First-principles data

Formula; Space group; Case; experiment; Theory; Remark; Result
FeAgKSe2; I-4m2, tetragonal; -; -; r2SCAN; -; net magnetic moment μ 0.0 μB per atom
SO2; Aea2; gap: G0W0; -; the Bethe-Salpeter equation (on r2SCAN's bands, from G0W0's gap); -; calculated energy of the lowest optically active exciton (with E_g from G0W0) 3.69 eV
TiMoC2; R-3m; -; -; r2SCAN; -; "flat-surface absorptance averaged over the solar spectrum 43 %; Q_LSP (−ε′/ε″) at 633 nm 0.00; reflectivity at 633 nm 47 %; T_vis (daylight, 10 nm thick film) 32 %; polarization-dependent reflectance difference (633 nm) 6 points; ratio of the second-largest to the largest principal plasma energy 1"
2H-SiC; P63mc; -; SiC (phase not stated): Poisson's ratio = 0.17 (ceramic grade SiC-1), Knoop hardness = 2500 kgf/mm² (100 g load, average), longitudinal speed of sound = 11.6 km/s, transverse speed of sound = 7485 m/s (ceramic); PBEsol; -; "C33 546.7 GPa; C44 150.5 GPa; Hill-averaged Poisson ratio 0.173; H_V (empirical estimate) 27.98 GPa; polycrystalline P-wave velocity 12.07 km s⁻¹; transverse elastic wave velocity in the polycrystal 7.587 km s⁻¹"
Na3LiBr4; Pm-3m; -; -; PBEsol; -; effective mass of electrons 0.32 m₀
FeHfO3; Cmcm; -; -; r2SCAN+U; -; atomic volume 10 Å^3/atom
rock-salt strontium oxide; Fm-3m, cubic; (111) biaxial strain, ε = +0.5%; -; PET-MAD-S 1.6+D3(BJ) (machine-learned potential); -; "total energy per atom referenced to zero strain 0.423 meV/atom; mean in-plane normal stress in the tension-positive convention 0.850 GPa"
ordered Sc0.5Al0.5N; R3m, rhombohedral; uniaxial [1-100] strain of +1%; -; PBEsol; -; bulk elastic modulus 164 GPa
AlHf3C2 MAX phase; -; -; -; r2SCAN; -; "width of the spectral range with hyperbolic behavior 0.00 eV; chroma 1; CIELAB L* 73; red–green coordinate a* 0.00; CIELAB b* 1; smallest principal value of ħω_p 1.88 eV"
AgInP2Se6; P-31c; gap: G0W0, wavelength: 475, thickness: 500; -; an independent-particle absorption spectrum (r2SCAN+rVV10, shifted to G0W0's gap); -; "calculated absorption onset offset E_onset − E_g 0.61 eV; refractive index n (λ = 475 nm) 3.46; Δn(475 nm) 0.528"
Al2GaNP2; P3m1, trigonal; -2.25% biaxial (0001) strain at constant perpendicular cell length; -; r2SCAN; -; "mean NN distance 2.127 angstrom; shortest P–X distance (X in the first shell) 2.248 angstrom; maximum first-shell P–neighbour separation r_max 2.331 angstrom"
AgPoI; P4/nmm, tetragonal; -; -; r2SCAN+rVV10; -; atomic volume 37 Å^3/atom
inverse perovskite InLu3N; -; -; -; r2SCAN; -; net magnetic moment μ 0.0 μB per atom
Mg7Sr2P; P-3, trigonal; wavelength: 633, thickness: 10; -; r2SCAN, for the best-conducting or the mean polarisation; above a zero of ε1 at 0.54 eV that is too damped to count; lowest plasmon energy for the most conductive or the average polarisation 10.74 eV
KCdP; P63/mmc; -; -; r2SCAN; -; net magnetic moment μ 0.0 μB per atom
Eu2PCl; R-3m; -; -; PBE; -; "max. atomic moment 6.74 μB; magnetisation μ_0M 1.50 T; abs((N_↑ − N_↓)/(N_↑ + N_↓)) at E_F 89 %; energetic preference for ferromagnetism over the lowest-lying alternative ordering 4 meV per magnetic atom"